Simulation summary

* Sr3Fe2RhO9 [P-3m1]: HSE06 calculated direct band gap 0.76 eV
* GaP3Sr3 [Cmce, #64]: HSE06 calculated direct band gap 1.38 eV, calculated Eg^SOC 1.37 eV
* C3H3KO3 [P21/c]: HSE06 calculated direct band gap 4.30 eV, calculated Eg^SOC 4.18 eV
* HgSc(CO3)2 [P-1]: HSE06 calculated direct band gap 3.76 eV, calculated Eg^SOC 3.73 eV, calculated minimum direct band gap with spin-orbit coupling 3.77 eV
* Am2O6Th [P-3m1, #164]: HSE06 calculated direct band gap 1.35 eV
* Tl4Y7UCl28 [P1]: HSE06 calculated direct band gap 2.61 eV, calculated Eg^SOC 2.35 eV
* F4Pd [Fdd2, #43]: GW (G₀W₀@r2SCAN) calculated direct band gap 3.35 eV, QP weight at the VBM 0.65, Z_CBM 0.69, calculated Eg^SOC 3.35 eV, calculated minimum direct band gap with spin-orbit coupling 3.35 eV
* BrCsF8H2 [C2/m, #12]: HSE06 calculated direct band gap 5.04 eV, calculated Eg^SOC 4.87 eV
* orthorhombic AsZn: r2SCANh calculated direct band gap 1.50 eV
* NaO6SbSr3 [R-3c, #167]: HSE06 calculated direct band gap 5.04 eV, calculated Eg^SOC 4.82 eV, calculated minimum direct band gap with spin-orbit coupling 5.04 eV
* F3O4SSb [P2_12_12_1, #19]: HSE06 calculated direct band gap 5.03 eV, calculated Eg^SOC 5.03 eV, calculated minimum direct band gap with spin-orbit coupling 5.03 eV
* As2CaNi2O8 [R-3, #148]: HSE06 calculated direct band gap 4.78 eV
* Cu2HgSeSiTe3 [Cm, #8]: HSE06 calculated direct band gap 0.78 eV, calculated Eg^SOC 0.55 eV
* C17H20Br2O [P21]: r2SCAN+rVV10 calculated direct band gap 2.66 eV
* Co2GeS4 [I-42m, #121]: HSE06 calculated direct band gap 2.87 eV
* C18H12F3NO3 [P-1, #2]: HSE06 calculated direct band gap 3.62 eV, calculated Eg^SOC 3.60 eV
* Na6TiCl8 [R-3m]: r2SCAN+U calculated direct band gap 2.38 eV
* AcCo2O6Pa [R-3, #148]: HSE06 calculated direct band gap 4.04 eV, calculated Eg^SOC 3.77 eV
* F6OSr4 [P4_2/nmc, #137]: r2SCAN calculated direct band gap 4.37 eV
* InIr2SbTa2 [I-42d, #122]: HSE06 calculated direct band gap 1.40 eV, calculated Eg^SOC 1.40 eV, calculated minimum direct band gap with spin-orbit coupling 1.40 eV
* AgSe3U [R-3, #148]: HSE06 calculated direct band gap 1.62 eV
* MnRbScTe3 [Cmcm, #63]: HSE06 calculated direct band gap 1.89 eV, calculated Eg^SOC 1.72 eV
* RuSbS [P21/c]: HSE06 calculated direct band gap 1.72 eV, calculated Eg^SOC 1.49 eV, calculated minimum direct band gap with spin-orbit coupling 1.62 eV
* troilite (FeS) [P-62c]: HSE06 calculated direct band gap 2.32 eV; vs measured: band gap 0.1 eV (p-type)
* AlAu2F7Zn [Imma, #74]: HSE06 calculated direct band gap 1.63 eV
* AuTe2Y [Cm, #8]: HSE06 calculated direct band gap 1.08 eV, calculated Eg^SOC 0.92 eV, calculated minimum direct band gap with spin-orbit coupling 0.94 eV
* BaF8HfIn2 [P2/m, #10]: HSE06 calculated direct band gap 3.12 eV, calculated Eg^SOC 3.03 eV, calculated minimum direct band gap with spin-orbit coupling 3.11 eV
* Ag2AuSc3O6 [P-3m1]: r2SCAN calculated direct band gap 2.29 eV
* Cu3NbO12Ti3 [R-3, #148]: HSE06 calculated direct band gap 1.23 eV
* C10H7BrN2O2 [P-1]: HSE06 calculated direct band gap 2.25 eV, calculated Eg^SOC 2.24 eV
* Li5CuF8 [R-3m]: HSE06 calculated direct band gap 3.70 eV
* AgF4In [R-3m, #166]: HSE06 calculated direct band gap 2.82 eV, calculated Eg^SOC 2.69 eV